Simulation summary

Calculations on Cu<sub>3</sub>NbSe<sub>3</sub>S (R3m) with HSE yield an electronic permittivity of 6.07, a refractive index of 2.46, a birefringence of 0.033, a reflectance below the gap of 0.179 and an electronic polarisability of 26.6 Å³ per formula unit. Calculations on CsDyZnSe3 (Cmcm) with HSE yield an electronic permittivity of 4.94, a refractive index of 2.22, a birefringence of 0.287, a reflectance below the gap of 0.144 and an electronic polarisability of 24.0 Å³ per formula unit. Calculations on UO<sub>2</sub>(OH)<sub>2</sub> (Cmce) with r2SCAN and r2SCAN+rVV10 yield an electronic permittivity of 3.91, an ionic permittivity of 5.50, a refractive index of 1.98, a birefringence of 0.146, a reflectance below the gap of 0.108 and an electronic polarisability of 8.65 Å³ per formula unit. Experimentally, UO2(OH)2 (β, Pbca) has a refractive index of 1.735 (at 589 nm, least principal value). Calculations on Ba<sub>2</sub>ScAlTe<sub>5</sub> (Cmc2<sub>1</sub>) with HSE yield an electronic permittivity of 6.91, a refractive index of 2.63, a birefringence of 0.119, a reflectance below the gap of 0.201 and an electronic polarisability of 48.9 Å³ per formula unit. Calculations on MgMnF<sub>4</sub> (P2<sub>1</sub>/c) with r2SCAN+U and HSE06 yield an electronic permittivity of 2.10, an ionic permittivity of 4.38, a refractive index of 1.45, a birefringence of 0.024, a reflectance below the gap of 0.034 and an electronic polarisability of 4.61 Å³ per formula unit. When MgMnF4 (phase not stated) is measured, the refractive index is 1.42 (at 589 nm, middle principal value). Calculations on HfO<sub>2</sub> (Pbca) with r²SCAN yield an electronic permittivity of 4.56, an ionic permittivity of 13.5, a refractive index of 2.13, a birefringence of 0.070, a reflectance below the gap of 0.131 and an electronic polarisability of 4.48 Å³ per formula unit. Experimentally, HfO2 (phase not stated) has an electronic permittivity of 4 (refractive index squared) and a refractive index of 1.95 (infrared). With r2SCAN and r2SCAN+rVV10, we obtain for αII-VO(PO<sub>4</sub>) an electronic permittivity of 4.21, an ionic permittivity of 9.21, a refractive index of 2.05, a birefringence of 0.437, a reflectance below the gap of 0.119 and an electronic polarisability of 9.73 Å³ per formula unit. Calculations on Sr<sub>2</sub>CrZrO<sub>6</sub> (I4/m) with HSE yield an electronic permittivity of 4.96, a refractive index of 2.23, a birefringence of 0.122, a reflectance below the gap of 0.145 and an electronic polarisability of 17.0 Å³ per formula unit. With HSE, we obtain for YScTeO<sub>6</sub> (P-31c) an electronic permittivity of 3.56, a refractive index of 1.89, a birefringence of 0.118, a reflectance below the gap of 0.094 and an electronic polarisability of 12.8 Å³ per formula unit. With r2SCAN and r2SCAN+rVV10, we obtain for Zn<sub>2</sub>In<sub>2</sub>S<sub>5</sub> (R3m) an electronic permittivity of 7.21, an ionic permittivity of 5.11, a refractive index of 2.69, a birefringence of 0.159, a reflectance below the gap of 0.209 and an electronic polarisability of 31.6 Å³ per formula unit. Calculations on MgO (Fm-3m) with r²SCAN yield an electronic permittivity of 3.00, an ionic permittivity of 6.76, a refractive index of 1.73, a birefringence of 0.000, a reflectance below the gap of 0.072 and an electronic polarisability of 1.77 Å³ per formula unit. Experimentally, MgO (Fm-3m) has an electronic permittivity of 2.95 (table mostly at 300 K) and a refractive index of 1.74 (at 589 nm). With r2SCANh, we obtain for Ba(N<sub>3</sub>)<sub>2</sub> (P2<sub>1</sub>/m) an electronic permittivity of 2.87.